First-principles data

SevenNet-l3i5 (machine-learned potential) run on orthorhombic Fe₄Co₄PtNi (Amm2, no. 38), -1.5% [001] uniaxial strain finished: energy relative to the unstrained cell = 0.806 meV/atom, uniaxial stress, positive in tension = -1.526 GPa
DFT-r2SCAN run on trigonal Ti₃Si₅C₈ (P3m1, no. 156), (11-20) in-plane biaxial strain of +2% finished: energy relative to the unstrained cell = 11.98 meV/atom, mean in-plane stress, positive in tension = 8.401 GPa
DFT-PBEsol run on trigonal YScAlN₃ (P3m1, no. 156), -0.8% [1-100] uniaxial strain finished: energy relative to the unstrained cell = 0.709 meV/atom, uniaxial stress, positive in tension = -2.402 GPa
CHGNet 0.3.0 (machine-learned potential) run on Sr4Cr3O10 (I4/mmm), +1.6% biaxial strain in the (001) plane (remark: not the ground state) finished: energy relative to the unstrained cell = 1.997 meV/atom, mean in-plane stress, positive in tension = 1.969 GPa
PET-OMat-S (machine-learned potential) run on rock-salt gallium telluride, -1% [111] uniaxial strain finished: energy relative to the unstrained cell = 0.477 meV/atom, uniaxial stress, positive in tension = -0.563 GPa
DFT-r2SCAN run on cubic In₄BiSb₃ (P-43m, no. 215), +2.4% [001] uniaxial strain, lateral dimensions fixed finished: energy relative to the unstrained cell = 3.700 meV/atom, uniaxial stress, positive in tension = 1.380 GPa
rigid-ion Morse (force field) run on hexagonal calcium oxide (P6₃/mmc, no. 194), (0001) in-plane biaxial strain of -0.75% finished: energy relative to the unstrained cell = 1.164 meV/atom, mean in-plane stress, positive in tension = -1.830 GPa
SCAN+rVV10 run on orthorhombic perovskite lanthanum scandate, (001) in-plane biaxial strain of +1.6% finished: energy relative to the unstrained cell = 5.595 meV/atom, mean in-plane stress, positive in tension = 4.338 GPa
SevenNet-0+D3(BJ) (machine-learned potential) run on rhombohedral Bi₈Te₃ (R-3m, no. 166), -2% [0001] uniaxial strain finished: energy relative to the unstrained cell = 0.716 meV/atom, uniaxial stress, positive in tension = -0.358 GPa
Stillinger-Weber (force field) run on 4H-zinc sulfide, -3% [1-100] uniaxial strain, lateral dimensions fixed finished: energy relative to the unstrained cell = 7.896 meV/atom, uniaxial stress, positive in tension = -4.916 GPa
PET-OMat-S (machine-learned potential) run on Fe3PtNi4 (C2/m), -4.5% biaxial strain in the (010) plane, other dimensions held finished: energy relative to the unstrained cell = 37.95 meV/atom, mean in-plane stress, positive in tension = -15.48 GPa
DFT-PBEsol run on In5AlP4As2 (P3m1), +3% biaxial strain in the (11-20) plane finished: energy relative to the unstrained cell = 17.04 meV/atom, mean in-plane stress, positive in tension = 3.453 GPa
GFN1-xTB (tight binding) run on Ti6O (P-31m), -3.6% biaxial strain in the (11-20) plane finished: energy relative to the unstrained cell = 29.68 meV/atom, mean in-plane stress, positive in tension = -9.567 GPa
PET-OMat-S (machine-learned potential) run on orthorhombic AlMo₅ (Cmmm, no. 65), under biaxial strain of +1.5% in the (010) plane, other dimensions fixed finished: energy relative to the unstrained cell = 9.999 meV/atom, mean in-plane stress, positive in tension = 6.621 GPa
SevenNet-0 (machine-learned potential) run on antifluorite magnesium germanide, +2% [001] uniaxial strain, lateral dimensions fixed finished: energy relative to the unstrained cell = 2.109 meV/atom, uniaxial stress, positive in tension = 1.534 GPa
PET-OMAD-S (machine-learned potential) run on Ti6NbAl5 (P2/m), +1.5% shear strain between [100] and [010] finished: energy relative to the unstrained cell = 0.903 meV/atom, shear stress = 1.194 GPa
PET-OMat-S (machine-learned potential) run on trigonal KAgPtF₆ (P312, no. 149), (0001) in-plane biaxial strain of -1% finished: energy relative to the unstrained cell = 0.621 meV/atom, mean in-plane stress, positive in tension = -0.528 GPa
MEAM (force field) run on hexagonal WNi₃ (P6₃/mmc, no. 194), (11-20) in-plane biaxial strain of +2.4% finished: energy relative to the unstrained cell = 18.66 meV/atom, mean in-plane stress, positive in tension = 10.86 GPa
DFT-PBEsol run on Cs2YScSe4 (P-3m1), +1.2% biaxial strain in the (11-20) plane finished: energy relative to the unstrained cell = 2.049 meV/atom, mean in-plane stress, positive in tension = 0.952 GPa
DFT-r2SCAN run on B1 strontium oxide, (110) in-plane biaxial strain of +1.2% finished: energy relative to the unstrained cell = 2.742 meV/atom, mean in-plane stress, positive in tension = 2.236 GPa
rVV10 run on β-gallium(II) sulfide, strained +2.25% in shear between [1-100] and [11-20] finished: energy relative to the unstrained cell = 1.368 meV/atom, shear stress = 0.877 GPa
r2SCAN+D4+SOC run on tetragonal Mg₂CuAlSe₄ (I-42m, no. 121), (100) in-plane biaxial strain of +1.5% finished: energy relative to the unstrained cell = 1.998 meV/atom, mean in-plane stress, positive in tension = 0.893 GPa
rev-vdW-DF2 run on triclinic HgGaCl₄ (P-1, no. 2), +2.4% [100] uniaxial strain finished: energy relative to the unstrained cell = 0.523 meV/atom, uniaxial stress, positive in tension = 0.378 GPa
DFT-PBEsol run on orthorhombic Sc₂S₂Te (Immm, no. 71), (100) in-plane biaxial strain of +4.5% finished: energy relative to the unstrained cell = 32.67 meV/atom, mean in-plane stress, positive in tension = 4.653 GPa
DFT-PBEsol run on smithsonite (zinc carbonate) (R-3c, no. 167), under biaxial strain of -3% in the (11-20) plane, other dimensions fixed finished: energy relative to the unstrained cell = 16.68 meV/atom, mean in-plane stress, positive in tension = -10.36 GPa
PET-OMAD-S (machine-learned potential) run on monoclinic Rh₂Pt₅ (C2/m, no. 12), -1% [100] uniaxial strain finished: energy relative to the unstrained cell = 1.034 meV/atom, uniaxial stress, positive in tension = -2.288 GPa
EAM (force field) run on TaAu5 (C2/m), +3% biaxial strain in the (001) plane (remark: doubtful: it relaxed to a cell whose proportions differ from the given one's by over 8%) finished: energy relative to the unstrained cell = 16.48 meV/atom, mean in-plane stress, positive in tension = 4.781 GPa
MACE-MPA-0 (machine-learned potential) run on orthorhombic Sc₃HfCo₄ (Pmmm, no. 47), under biaxial strain of +1.5% in the (001) plane, other dimensions fixed finished: energy relative to the unstrained cell = 6.062 meV/atom, mean in-plane stress, positive in tension = 4.077 GPa
PET-OMat-S+D3(BJ) (machine-learned potential) run on monoclinic magnesium tungstate, strained +1.12% in shear between [100] and [010] finished: energy relative to the unstrained cell = 0.284 meV/atom, shear stress = 0.721 GPa
DFT-r2SCAN run on monoclinic HfSn₂TiS₈ (C2/m, no. 12), under biaxial strain of +3.6% in the (001) plane, other dimensions fixed finished: energy relative to the unstrained cell = 18.86 meV/atom, mean in-plane stress, positive in tension = 3.545 GPa
PET-OMAD-S (machine-learned potential) run on LuIrAl (P-62m), -3.6% biaxial strain in the (0001) plane finished: energy relative to the unstrained cell = 20.86 meV/atom, mean in-plane stress, positive in tension = -5.872 GPa
DFT-r2SCAN run on double perovskite LiLa₂NbO₆, (001) in-plane biaxial strain of -1% finished: energy relative to the unstrained cell = 1.346 meV/atom, mean in-plane stress, positive in tension = -1.706 GPa